r²SCAN+rVV10 predicts that PdPtAuTe4 in Imma, No. 74 has a states at the Fermi level per eV per atom of its element (Pd 4d) of 0.31, a states at the Fermi level per eV per atom of its element (Pt 5d) of 0.19, a states at the Fermi level per eV per atom of its element (Au 5d) of 0.12, a states at the Fermi level per eV per atom of its element (Te 5s) of 0.031 and a states at the Fermi level per eV per atom of its element (Te 5p) of 0.39.
DFT-PBEsol predicts that Sc16IrZnGa6Al8 in Fm-3m, No. 225 has a net moment of 0.00 μB per atom.
r²SCAN+rVV10 predicts that PdSb2(100) (Pa-3) on a TeO2(101) (P41212) substrate has a shortest distance across of 2.14 Å and an interface dipole of 0.09 eV.
DFT (r2SCAN) gives BaSr3Ag in P21/m, No. 11 a nearest neighbours (Sr–Ag) of 3.21 Å and a nearest neighbours (Ba–Ag) of 3.58 Å.